AgCrCuFeO4 [P2/m] by r2SCAN+U => ΔH_f -1.44 eV per atom